DFT-PBEsol run on delafossite YCuO₂ (space group R3̄m) finished: unit cell volume (hexagonal axes) = 180.8 Å³, number of formula units Z = 3
BEEF-vdW run on BaSrMgIn (space group F4̄3m) finished: unit cell volume = 604.6 Å³, number of formula units Z = 4, volume per atom = 37.79 Å³
SevenNet-0 (machine-learned potential) run on M'-yttrium orthotantalate finished: unit cell volume (12 atoms) = 152.6 Å³
BEEF-vdW run on InBPAs (space group R3m) finished: unit cell volume (hexagonal axes, Z = 3) = 231.1 Å³, volume per atom = 19.26 Å³
RPBE run on Cd2ZnSe3 (space group I-4m2) finished: unit cell volume = 343.3 Å³, number of atoms in the cell = 12, volume per atom = 28.60 Å³
DFT-PBEsol run on CuSiP₂ (space group Ima2) finished: unit cell volume (32 atoms) = 558.2 Å³, volume per atom = 17.45 Å³
SevenNet-0 (machine-learned potential) run on Zn2SnGeAs4 (space group I-4) finished: unit cell volume (16 atoms) = 398.4 Å³, volume per atom = 24.90 Å³
r²SCAN+rVV10 run on C7H7BO3 (space group C2/c) finished: unit cell volume = 1345 Å³, number of formula units Z = 8
MACE-MPA-0 (machine-learned potential) run on Ni₂Cu₂InGa (space group P6̄m2) finished: unit cell volume = 82.02 Å³, number of atoms in the cell = 6
DFT-PBEsol run on Ir₃Se₂Te₄ (space group C2/m) finished: unit cell volume = 396.4 Å³, number of atoms in the cell = 18, volume per atom = 22.02 Å³
DFT-PBEsol run on SnSi₃Ge₄ (space group P4̄3m) finished: unit cell volume = 183.0 Å³, number of formula units Z = 1
optB88-vdW run on GaScN₂ (space group P3m1) finished: unit cell volume (4 atoms) = 52.83 Å³, volume per atom = 13.21 Å³
PET-MAD-S 1.6 (machine-learned potential) run on MgK2ZnH6 (space group Fm-3m) finished: unit cell volume (40 atoms) = 476.3 Å³
hybrid DFT (HSE06) run on CrPdAu2 (space group P4/mmm) finished: unit cell volume (Z = 1) = 65.49 Å³
DFT (r2SCAN) run on La₆PbBi (space group Fm3̄m) finished: unit cell volume (32 atoms) = 1045 Å³
hybrid DFT (HSE06) run on Ni₅Al (space group P4/mmm) (remark: doubtful: the cell isn't fully relaxed) finished: unit cell volume = 69.42 Å³, number of formula units Z = 1